Simulation summary

With r2SCAN+rVV10, we obtain for SnGe2Te2Se (space group Cmc21) (remark: elastically unstable) an elastic constant C11 of 56.2 GPa, an elastic constant C12 of 12.3 GPa, an elastic constant C13 of -0.4 GPa, an elastic constant C22 of 23.3 GPa, an elastic constant C23 of -2.5 GPa and an elastic constant C33 of 66.5 GPa.
With MACE-MPA-0 (machine-learned potential), we obtain for Fe7InN2 (space group P4/mmm) a ΔE_f of -0.05 eV/atom.
Calculations on WTaCa₂N₅ (space group Cmc2₁, no. 36) (at 300 K) with r2SCAN yield a v_median of heat carriers along the axis of smallest κ of 1.4 km/s and a τ_median of heat carriers along the axis of smallest κ of 4.7 ps.
Calculations on inverse spinel magnesium indate (space group P4₁22, no. 91) with r2SCAN yield an average Bader volume of Mg of 4.6 Å3, an average Bader volume of In of 13.1 Å3 and an average Bader volume of O of 14.2 Å3.
With r2SCAN, we obtain for Pt₅Mn₂Ge (space group Cmmm, no. 65) a mean formation energy of a set of vacancies of 0.98 eV.
With r2SCAN, we obtain for Al₂CuSe₃I (space group Cm, no. 8) a cell parameter a of 13.19 Å, a lattice constant b of 3.898 Å, a unit cell dimension c of 7.006 Å, a mass per unit volume of 4.497 g/cm3, an average nearest-neighbor distance of 2.420 Å and a β angle of the conventional unit cell of 99.29 °.
With r2SCAN+U, we obtain for SrZnCr(PO4)2 (space group P-1) a r2SCAN+U BTE phonon MFP at 50% thermal conductivity accumulation at 300 K of 19.0 nm and a r2SCAN+U BTE 4ph share of heat-carrying phonon scattering at T = 300 K of 12.5 %.
Calculations on GaIn₃Sr₄ (space group Pmm2, no. 25) with r2SCAN yield a free-carrier plasma energy without interband screening of 3.39 eV, a smallest eigenvalue of the unscreened plasma frequency tensor of 1.30 eV, a lowest plasmon excitation energy of 10.25 eV, a plasmonic figure of merit −ε′/ε″ at 633 nm of 0.30, an absorptance averaged over the solar spectrum in the opaque limit of 42 % and a daylight transmission at 10 nm thickness of 32 %.
Calculations on CoTi (space group Pm3̄m, no. 221) (-3.6% uniaxial strain along [111], other dimensions held) with HSE06 (remark: doubtful) yield a largest on-site spin moment of 1.531 μB.
Calculations on PtPd₃Ba₂Sb₄ (space group P4̄m2, no. 115) with r2SCAN yield a width of the photon-energy range with hyperbolic dispersion of 0.00 eV and a mean imaginary part of the interband dielectric function from 800 to 2500 nm of 28.
Calculations on Al₃Ir₃TiHf₂Mg₃ (space group Imm2, no. 44) (+1.5% biaxial strain in the (001) plane) with DD-PBE0 yield a calculated min. direct gap of 1.501 eV.
Calculations on PdNiY (space group Imma, no. 74) with r2SCAN yield a R(450 nm) of 57 %, a R(550 nm) of 63 %, a R(633 nm) of 65 % and a R(650 nm) of 64 %.
With PBE0, we obtain for spinel V₂CuS₄ a spin moment at the Cu site of 0.10 μB and a spin moment at the V site of 1.72 μB.
Calculations on TaZr₃Y₃N₈ (space group R3̄m, no. 166) with r2SCAN yield an average Y Bader charge of 1.90 e, an average Zr Bader charge of 2.21 e, an average Ta Bader charge of 2.51 e and an average N Bader charge of -1.86 e.
Calculations on holes in Cu3NbSeS3 (space group R3m) with HSE06 + SOC yield a 300 K Seebeck coefficient when doped to 1e+18 carriers per cubic centimeter of 513 uV/K, a 300 K Seebeck coefficient when doped to 1e+19 carriers per cubic centimeter of 324 uV/K, a 300 K Seebeck coefficient when doped to 1e+20 carriers per cubic centimeter of 165 uV/K and a 300 K Seebeck coefficient when doped to 1e+21 carriers per cubic centimeter of 70 uV/K.
With r2SCAN, we obtain for Mg₈LaSr₃ (space group R3m, no. 160) a free-carrier plasma energy without interband screening of 3.02 eV, a smallest eigenvalue of the unscreened plasma frequency tensor of 2.89 eV, a lowest plasmon excitation energy of 9.78 eV, a plasmonic figure of merit −ε′/ε″ at 633 nm of 1.5, an absorptance averaged over the solar spectrum in the opaque limit of 27 % and a daylight transmission at 10 nm thickness of 47 %.